Simulation summary

## monoclinic SnGa₂CdO₆ (C2/c)
GGA-PBEsol results
volume of the unit cell: 551.6 Å³
number of atoms in the cell: 40
volume per atom: 13.79 Å³

## orthorhombic AuTa (Cmme)
r²SCAN results
volume of the unit cell (Z = 4): 141.1 Å³
volume per atom: 17.64 Å³

## La3InO3 (C2/m)
r²SCAN results
volume of the unit cell (Z = 4): 636.2 Å³

## Hf2Re3Ir (P63/mmc)
GGA-PBEsol results
volume of the unit cell (Z = 2): 200.0 Å³
volume per atom: 16.67 Å³

## BTe (R-3m)
rev-vdW-DF2 results
volume of the unit cell (hexagonal axes): 248.4 Å³
number of atoms in the cell: 12

## tetragonal EuBaSi₄ (I4̄m2)
r²SCAN results
volume of the unit cell: 279.8 Å³
number of atoms in the cell: 12
volume per atom: 23.32 Å³

## monoclinic W₅Ta₂Al (Pm)
GGA-PBEsol results
volume of the unit cell (Z = 1): 128.2 Å³

## tetragonal Al₅Bi₂LaS₁₂ (I4₁/acd)
r²SCAN results
volume of the unit cell: 3438 Å³
number of formula units Z: 8

## orthorhombic TaSiC₂ (Pmm2)
TPSS results
volume of the unit cell: 46.30 Å³
number of atoms in the cell: 4

## tetragonal BiGa₂Te (P4/mmm)
GGA-PBEsol results
volume of the unit cell: 100.0 Å³
number of atoms in the cell: 4

## orthorhombic Zr₅Hf₃N₂ (Ibam)
r²SCAN results
volume of the unit cell: 751.2 Å³
number of formula units Z: 4

## monoclinic Ge₂ZrSnO₆ (Pm)
MACE-MPA-0 (machine-learned potential) results
volume of the unit cell: 147.0 Å³
number of atoms in the cell: 10

## tetragonal Rh₂ThSi₂ (I4/mmm)
GGA-PBEsol results
volume of the unit cell (Z = 2): 167.1 Å³

## orthorhombic Sn₂InNi₂ (Pmmn)
r²SCAN results
volume of the unit cell (Z = 2): 180.1 Å³

## In2AsP (Pmn21)
PET-OMat-S (machine-learned potential) results
volume of the unit cell: 224.1 Å³
number of formula units Z: 2
volume per atom: 28.01 Å³

## Cs2FeAs2 (Ibam)
r²SCAN results
volume of the unit cell (20 atoms): 709.8 Å³

## orthorhombic TaZrYN₄ (Pnma)
GGA-PBEsol results
volume of the unit cell (Z = 4): 401.5 Å³
volume per atom: 14.34 Å³

## L12 Cu₃Pd
optB88-vdW results
volume of the unit cell (Z = 1): 51.40 Å³

## cubic NaRb₇Ge₆Si₂ (Pa3̄)
r²SCAN results
volume of the unit cell: 2277 Å³
number of formula units Z: 4

## tetragonal Cu₂SrSiS₄ (I4̄2m)
SevenNet-0 (machine-learned potential) results
volume of the unit cell (16 atoms): 318.0 Å³

## monoclinic Nb₄Hf₃N₇ (C2/m)
HISS results
volume of the unit cell: 309.6 Å³
number of atoms in the cell: 28

## rhombohedral copper aluminum disulfide (R3̄m)
MACE-MPA-0 (machine-learned potential) results
volume of the unit cell (hexagonal axes): 224.8 Å³
number of atoms in the cell: 12
volume per atom: 18.74 Å³

## hexagonal cuprous ferrite
r2SCAN+U results
volume of the unit cell (Z = 2): 91.44 Å³
volume per atom: 11.43 Å³

## orthorhombic metatelluric acid (P2₁2₁2₁)
rev-vdW-DF2 results
volume of the unit cell (28 atoms): 317.3 Å³

## orthorhombic Pt₃Ti₃Sc₂Y (Amm2)
SevenNet-l3i5 (machine-learned potential) results
volume of the unit cell (Z = 2): 351.7 Å³

## monoclinic WMnCdI₇ (C2/m)
r2SCAN+U+rVV10 results
volume of the unit cell: 1433 Å³
number of formula units Z: 4
volume per atom: 35.82 Å³

## monoclinic Pr₇LaCs₂₄O₂₄ (Cm)
r2SCAN0 results
volume of the unit cell: 3179 Å³
number of atoms in the cell: 112

## PdNiGeSi (Pm)
LDA results
volume of the unit cell: 108.7 Å³
number of atoms in the cell: 8

## tetragonal Ti₂RbPCl₆ (P4/mmm)
PET-OMat-S (machine-learned potential) results
volume of the unit cell (Z = 1): 249.7 Å³
volume per atom: 24.97 Å³

## orthorhombic GaAl₂N₃ (Immm)
GGA-PBE results
volume of the unit cell (Z = 2): 106.8 Å³

## tetragonal W₂Si (I4/mcm)
r2SCAN+SOC results
volume of the unit cell: 172.8 Å³
number of formula units Z: 4

## rutile WO2 (P42/mnm)
GGA-PBE results
volume of the unit cell: 67.87 Å³
number of formula units Z: 2
volume per atom: 11.31 Å³